Computed values

DFT (r2SCAN) gives UNpGa in P-1 an electrons per atom (filled shells, U 6d) of 2.7, a band centre from the Fermi level (filled shells, U 6d) of -2.68 eV, an electrons per atom (filled shells, U 5f) of 3.0, a band centre from the Fermi level (filled shells, U 5f) of -0.97 eV, an electrons per atom (filled shells, Np 6d) of 2.5 and a band centre from the Fermi level (filled shells, Np 6d) of -2.41 eV. DFT (r2SCAN) predicts that Sc6InAl5 in Immm, no. 71 has an electrons per atom (filled shells, Sc 3d) of 2.0, a band centre from the Fermi level (filled shells, Sc 3d) of -1.88 eV, an electrons per atom (filled shells, In 5s) of 1.1, a band centre from the Fermi level (filled shells, In 5s) of -6.47 eV, an electrons per atom (filled shells, In 5p) of 2.4 and a band centre from the Fermi level (filled shells, In 5p) of -2.94 eV. r2SCAN+U predicts that Sr2YbCu2O4Cl2 in I4/mmm, no. 139 has an electrons per atom (filled shells, O 2p) of 5.1, a band centre from the Fermi level (filled shells, O 2p) of -4.07 eV, an electrons per atom (filled shells, Cl 3p) of 5.7 and a band centre from the Fermi level (filled shells, Cl 3p) of -4.90 eV. DFT (r2SCAN) gives Ti2NbAlB8 in P6/mmm, no. 191 an electrons per atom (filled shells, Ti 3d) of 2.9, a band centre from the Fermi level (filled shells, Ti 3d) of -3.34 eV, an electrons per atom (filled shells, Nb 4d) of 4.1, a band centre from the Fermi level (filled shells, Nb 4d) of -4.52 eV, an electrons per atom (filled shells, Al 3p) of 1.4 and a band centre from the Fermi level (filled shells, Al 3p) of -8.45 eV.